compound & symmetry & case & theory & remark & result & lab value \\
\hline
1T-SnSe2 & - & - & r2SCAN+D3(BJ) & - & formation energy -0.44 eV per atom & formation enthalpy = -124.7 kJ/mol (298 K) \\
LiMg4Os2H13 & P63/mmc & H vacancy, site 2b at 0 0 0.25 & r2SCAN with HSE06 band edges & further charges may be stable & trap level E_t − E_v (+1/0) 3.16 eV; trap depth E_c − E_t (+1/0) 1.43 eV; trap level E_t − E_v (0/−1) 3.48 eV; trap depth E_c − E_t (0/−1) 1.11 eV & - \\
Sc5MgIr4 & P4/mmm, #123 & - & r²SCAN & - & unscreened intraband plasma energy 3.39 eV; lowest principal unscreened plasma frequency 3.31 eV; energy of the lowest-lying plasmon 12.75 eV; LSPR quality factor −ε′/ε″ (λ = 633 nm) 0.57; percentage of solar radiation absorbed by an opaque slab 40 %; daylight transmission at 10 nm thickness 38 % & - \\
KRh(SeO4)2 & R-3 & - & r²SCAN & - & calculated band-gap energy 2.24 eV & - \\